Task: estimate the DFT (r2SCAN) result for YHfZn17 (R3m).
Answer: distance between nearest zinc atoms 2.48 angstrom, d_NN(Hf–Zn) 2.93 angstrom and d_NN(Y–Zn) 3.08 angstrom